rhombohedral Ag2Na2Sn (No. 166), wavelength: 633, thickness: 10 / GGA-PBEsol / CIELAB a* − b* 23